formula & symmetry & theory & result \\
\hline
Sn4AgCu3Sr2 & P-4m2 & r²SCAN & mean Bader atomic volume of strontium 19.7 Å³; mean Bader atomic volume of copper 18.8 Å³; mean Bader atomic volume of silver 22.8 Å³; mean Bader atomic volume of tin 27.5 Å³ \\
Sr2Pt4AuSn3 & P-4m2 & r²SCAN & mean Bader atomic volume of strontium 19.0 Å³; mean Bader atomic volume of platinum 26.2 Å³; mean Bader atomic volume of gold 23.1 Å³; mean Bader atomic volume of tin 20.6 Å³ \\
InPdRhTi & I-4m2 & r²SCAN & mean Bader atomic volume of titanium 10.1 Å³; mean Bader atomic volume of rhodium 19.1 Å³; mean Bader atomic volume of palladium 18.2 Å³; mean Bader atomic volume of indium 15.8 Å³ \\
FeZr6Br14 & Cmce & r2SCAN+rVV10 & mean Bader atomic volume of iron 22.1 Å³; mean Bader atomic volume of zirconium 14.0 Å³; mean Bader atomic volume of bromine 34.6 Å³ \\
ZrHfB3 & Cmcm & r²SCAN & mean Bader atomic volume of hafnium 14.0 Å³; mean Bader atomic volume of zirconium 11.8 Å³; mean Bader atomic volume of boron 10.3 Å³ \\
RhMoNb14 & P4/mmm & r²SCAN & mean Bader atomic volume of niobium 17.1 Å³; mean Bader atomic volume of molybdenum 19.2 Å³; mean Bader atomic volume of rhodium 20.9 Å³ \\
PaAc2RbS6 & R3 & r2SCAN+rVV10 & mean Bader atomic volume of rubidium 27.9 Å³; mean Bader atomic volume of actinium 26.2 Å³; mean Bader atomic volume of protactinium 19.1 Å³; mean Bader atomic volume of sulfur 35.8 Å³ \\
Sc6CSe3S2 & C2/m & r²SCAN & mean Bader atomic volume of scandium 10.8 Å³; mean Bader atomic volume of carbon 19.5 Å³; mean Bader atomic volume of selenium 28.2 Å³; mean Bader atomic volume of sulfur 24.7 Å³ \\
Pt2HfMg & Cmcm & r²SCAN & mean Bader atomic volume of magnesium 5.6 Å³; mean Bader atomic volume of hafnium 12.3 Å³; mean Bader atomic volume of platinum 25.7 Å³ \\
Ni8Sb & I4/mmm & r²SCAN & mean Bader atomic volume of nickel 10.9 Å³; mean Bader atomic volume of antimony 15.5 Å³ \\
NiSc2S & Cmcm & r²SCAN & mean Bader atomic volume of scandium 11.2 Å³; mean Bader atomic volume of nickel 22.0 Å³; mean Bader atomic volume of sulfur 24.2 Å³ \\
Zn3PdSc6 & P2_1/m & r²SCAN & mean Bader atomic volume of scandium 13.4 Å³; mean Bader atomic volume of palladium 31.7 Å³; mean Bader atomic volume of zinc 27.6 Å³ \\
Al5Ru6Nb & Cmmm & r²SCAN & mean Bader atomic volume of niobium 11.8 Å³; mean Bader atomic volume of ruthenium 21.0 Å³; mean Bader atomic volume of aluminum 5.3 Å³ \\
Co7Gd2B3 & P6/mmm & r²SCAN & mean Bader atomic volume of gadolinium 15.3 Å³; mean Bader atomic volume of cobalt 12.0 Å³; mean Bader atomic volume of boron 8.4 Å³ \\
MgMnGe2O6 & P21/c & r2SCAN+U & mean Bader atomic volume of magnesium 4.9 Å³; mean Bader atomic volume of manganese 9.7 Å³; mean Bader atomic volume of germanium 7.9 Å³; mean Bader atomic volume of oxygen 14.7 Å³ \\
C9H10ClNO & P-1 & r2SCAN+rVV10 & mean Bader atomic volume of carbon 9.6 Å³; mean Bader atomic volume of hydrogen 5.7 Å³; mean Bader atomic volume of oxygen 15.9 Å³; mean Bader atomic volume of nitrogen 13.0 Å³; mean Bader atomic volume of chlorine 31.8 Å³ \\